FeCuSiO$_{4}$ (Fdd2, #43) by r²SCAN+rVV10 => total spin moment 0.00 μB per formula unit